First-principles data

r²SCAN+rVV10 gives C$_{14}$H$_{32}$Br$_{6}$P$_{2}$Se in P$\bar{1}$, #2 a bulk modulus K of 14 GPa. r2SCAN predicts that the Hf$_{2}$Ta$_{4}$Rh$_{7}$Sb$_{7}$(100) surface in P1, #1 (remark: may be polar) has a surface energy σ of 1.7 J/m^2. PBEsol predicts that the Ti$_{6}$In$_{2}$O(111) surface in Fm$\bar{3}$m, #225 (19.1 Å film) has a work function of 4.4 eV. r2SCAN gives Cs$_{2}$Ni$_{3}$S$_{4}$ in Fmmm, #69 an energy offset between the first and second valence bands of 0.03 eV. HSE06 predicts that Na4ReO5 in P-1 has a magnitude of the largest Re magnetic moment within atomic spheres of 0.42 Bohr magnetons and a magnitude of the largest O magnetic moment within atomic spheres of 0.10 Bohr magnetons. vdW-DF-cx predicts that the (10-10) surface of hexagonal BaBr2 in P-62m (14.6 Å film) (remark: doubtful: it includes the strain energy of another functional's geometry) has a surface energy σ of 0.4 J/m^2. r²SCAN+D4 gives Na2LaBiSe4 in P2/m (remark: doubtful: it includes the strain energy of another functional's geometry) an E$_{f}$ of -1.4 eV atom⁻¹. r2SCAN gives Ca2Mg4Zn in R-3m an imaginary part of the interband dielectric function at 0.5 eV of 89, an imaginary part of the interband dielectric function at 0.75 eV of 64, an imaginary part of the interband dielectric function at 1 eV of 47, an imaginary part of the interband dielectric function at 1.25 eV of 42, an imaginary part of the interband dielectric function at 1.5 eV of 25 and an imaginary part of the interband dielectric function at 2 eV of 11. r²SCAN+rVV10 gives AlInAs$_{2}$(100) (P$\bar{4}$m2) [zincblende (110)] covered by NbTe$_{4}$(100) (P4/mcc) a minimum atom–atom distance between film and substrate of 2.65 angstrom and an interface dipole potential step ΔV of -0.25 eV. r2SCAN predicts that NdPtSn in Pnma, #62 has a bulk resistivity times mean free path along the axis where the product is largest of 33.2 ×10⁻¹⁶ Ω m². r2SCAN gives Mg$_{2}$CdZnSe$_{4}$ in P$\bar{4}$m2, #115 a minimum optical phonon frequency ω$_{min}$ at the Γ point (imaginary modes negative) of 43.67 cm⁻¹, a ⟨ε$_{∞}$⟩ of 5.210, a polarization-averaged long-wavelength refractive index of 2.283 and an optical birefringence (extraordinary minus ordinary) of -0.019. r2SCAN gives CuMgP$_{4}$O$_{12}$ in C2/c, #15 a Cu root mean square displacement (1D RMSD) at 298 K of 0.079 angstrom, a Mg root mean square displacement (1D RMSD) at 298 K of 0.082 angstrom, a P root mean square displacement (1D RMSD) at 298 K of 0.074 angstrom and an O root mean square displacement (1D RMSD) at 298 K of 0.102 angstrom.